Ta10SiGe in C2/m by PBEsol (remark: doubtful: a label or description may not fit the structure that was computed) → excess enthalpy over a mechanical mixture of Cmmm Ta5Ge and Cmmm Ta5Si 1.039 meV atom⁻¹